{"formula": "VInMg₂N₄", "sg": "Pmn2₁", "xc": "DFT-r2SCAN", "electron effective mass along a [m₀]": 1.7, "electron effective mass me* along the b direction [m₀]": 6.5, "effective mass of electrons along the crystallographic c axis [m₀]": 7.4}
{"formula": "Mn₃Zr₃Ge₂Si", "sg": "P6̄2m", "xc": "DFT-r2SCAN", "average Bader charge of Zr [e]": 1.42, "average Bader charge of Mn [e]": 0.13, "average Bader charge of Ge [e]": -1.66, "average Bader charge of Si [e]": -1.34}
{"formula": "In4SnSe7", "sg": "Pmn21", "xc": "r2SCAN+rVV10", "calculated lowest direct bandgap including spin-orbit interaction [eV]": 1.80}
{"formula": "RhSbS₃", "sg": "P2₁/m", "xc": "r2SCAN+rVV10", "cell volume per atom [Å3/atom]": 21}
{"formula": "Nb₂Mg₃O₈", "sg": "C2/m", "case": "(2 0 1̄)-oriented surface, top layer Mg₂O₂, then O and, on the other side, top layer O, then Nb", "xc": "DFT-r2SCAN", "γ_avg [J/m2]": 1.15, "offset of occupied surface levels above the VB edge [eV]": 0.75, "unoccupied surface-state depth (Ec − Ess) [eV]": 0.32, "half the trace of the mean surface stress tensor (tensile positive) [N/m]": 1.3}
{"formula": "ZnNa₄Sb₂", "sg": "R3̄m", "xc": "PET-MAD-S 1.6+D3(BJ) (machine-learned potential)", "cell volume per atom [Å3/atom]": 31}
{"formula": "In₃Au₈Ag₂", "sg": "C2/m", "xc": "DFT-r2SCAN", "DOS(EF) [per eV per atom]": 0.33}
{"formula": "ZnInGaO₄ (IGZO)", "sg": "Cmcm", "case": "point defect Mg(In)", "xc": "r2SCAN with HSE06 band edges", "remark": "further charges may be stable", "emission FWHM at 300 K for electron capture in charge state 0 [eV]": 0.61}
{"formula": "Ga₈Ir₃La₃", "sg": "Immm", "xc": "DFT-r2SCAN", "absorptive part of the interband relative permittivity at 0.5 eV": 39, "absorptive part of the interband relative permittivity at 0.75 eV": 30, "absorptive part of the interband relative permittivity at 1 eV": 27, "absorptive part of the interband relative permittivity at 1.25 eV": 26, "absorptive part of the interband relative permittivity at 1.5 eV": 27, "absorptive part of the interband relative permittivity at 2 eV": 25}
{"formula": "SnP₂Se₆", "sg": "R3", "case": "at 300 kelvin", "xc": "r2SCAN+rVV10", "frequency below which phonons contribute 50% of κL [cm⁻¹]": 32, "frequency below which phonons contribute 90% of κL [cm⁻¹]": 80}
{"formula": "SnGa₂MgAs₄", "sg": "I4̄2m", "case": "point defect Cr(Sn)", "xc": "r2SCAN+rVV10 with HSE06 band edges", "remark": "further charges may be stable", "number of unpaired electrons in the 0 charge state": 2, "number of unpaired electrons in the -1 charge state": 3}
{"formula": "spiroffite-type Co₂Te₃O₈", "case": "at 600 kelvin", "xc": "r2SCAN+U", "single-grain lattice thermal conductivity κl (a axis, 100 nm grain) [W m-1 K-1]": 1.5, "lattice thermal conductivity along the b axis within a single 100 nm grain [W m-1 K-1]": 1.2, "c-axis κph within one 100 nm crystallite [W m-1 K-1]": 1.6}
{"formula": "IrRh₃B₃", "sg": "R3̄", "xc": "DFT-r2SCAN", "principal component of the electric field gradient at the rhodium site [×10²¹ V/m²]": -3.13, "ηQ(Rh)": 0.77, "principal component of the electric field gradient at the boron site [×10²¹ V/m²]": -0.64, "B NQCC (absolute value) [MHz]": 0.625, "B NQR frequency ν_NQR (highest line) [MHz]": 0.331}
{"formula": "BiSnIn", "sg": "I4mm", "case": "(1 0 0)-oriented surface, film 9.0 angstroms in thickness", "xc": "DFT-HSE06", "electron work function [eV]": 4.0}
{"formula": "SnY₂F₈", "sg": "C2/m", "xc": "DFT-r2SCAN", "me* [m₀]": 1.50}
{"formula": "Sr2MgPt3Ga4", "sg": "P-4m2", "xc": "DFT-r2SCAN", "small-sphere absorption in water over the 400–700 nm range [μm²/μm³]": 28, "small-sphere absorption in water over the 700–1350 nm range [μm²/μm³]": 5.4}